Computed values

BiY3O3 (C2/m, monoclinic), point defect Cr_Y, Wyckoff site 4i, x = 0.13, y = 0, z = 0.9 by HSE06 (remark: further charges may be stable) -> (2-/1-) double acceptor level above the valence band 0.21 eV, (2-/1-) double acceptor level below the conduction band 0.50 eV
HgAg2GeS4 (I-42m, tetragonal), point defect V_S by r²SCAN with HSE06 band edges -> (0/2+) transition level above the valence band 0.59 eV, (0/2+) transition level below the conduction band 0.64 eV
InTa(PO4)2(SO4) (Cc), O vacancy, site 4a at 0.44 0.45 0.36 by r²SCAN with HSE06 band edges (remark: further charges may be stable) -> (0/2+) transition level above the valence band 3.01 eV, (0/2+) transition level below the conduction band 2.03 eV
cubic CaF2, V_Ca-V_F by PBE0 -> (1-/0) acceptor level above the valence band 1.87 eV, (2-/1-) double acceptor level above the valence band 9.36 eV
Sc3YO6 (P2_1/m, monoclinic), point defect F_O, 2e Wyckoff site, (x, y, z) = (0.12, 0.25, 0.96) by r²SCAN with HSE06 band edges -> (0/1+) donor level above the valence band 4.23 eV, (0/1+) donor level below the conduction band 0.04 eV
SnCdCuAgSe4 (I-4, tetragonal), point defect V_Cu by HSE06 -> (1-/0) acceptor level above the valence band 0.03 eV, (1-/0) acceptor level below the conduction band 0.58 eV
SrSnP2O8 (C2/c, monoclinic), point defect H_i by r²SCAN with HSE06 band edges -> (1-/1+) transition level above the valence band 4.21 eV, (1-/1+) transition level below the conduction band 1.62 eV
polar orthorhombic HfO2 (Pca2_1, orthorhombic), F_O-Sc_Hf by PBE0 -> (0/1+) donor level above the valence band 0.87 eV, (2-/0) transition level above the valence band 6.04 eV